First-principles data

When NiNbO4 [P2/c] is calculated with r2SCAN, the cell volume is 123.3 Å³, the number of atoms in the cell is 12 and the volume per atom is 10.27 Å³.
We ran r2SCAN+SOC on Cd3Mg2S5 [R-3m] and found that its cell volume (hexagonal axes) is 577.4 Å³, its number of formula units Z is 3 and its volume per atom is 19.25 Å³.
When VO2H [Pca2_1] is calculated with r2SCAN+rVV10, the cell volume (Z = 4) is 130.6 Å³ and the volume per atom is 8.160 Å³.
When GaB3P3Sb [Cm] is calculated with PET-OMat-S (machine-learned potential), the cell volume (Z = 2) is 246.4 Å³ and the volume per atom is 15.40 Å³.
We ran r2SCAN on In3Al2Sb2As3 [R3m] and found that its cell volume (hexagonal axes) is 863.5 Å³ and its number of formula units Z is 3.
When Lu2Sr3O5Te [P4/mmm] is calculated with HSE06, the cell volume (11 atoms) is 209.9 Å³.
We ran r2SCAN+D3(BJ) on Cu2Rb2TeSe [Amm2] and found that its cell volume is 412.1 Å³ and its number of atoms in the cell is 12.
When TaAlO4 [Cmc2_1] is calculated with SevenNet-l3i5 (machine-learned potential), the cell volume is 280.8 Å³, the number of formula units Z is 4 and the volume per atom is 11.70 Å³.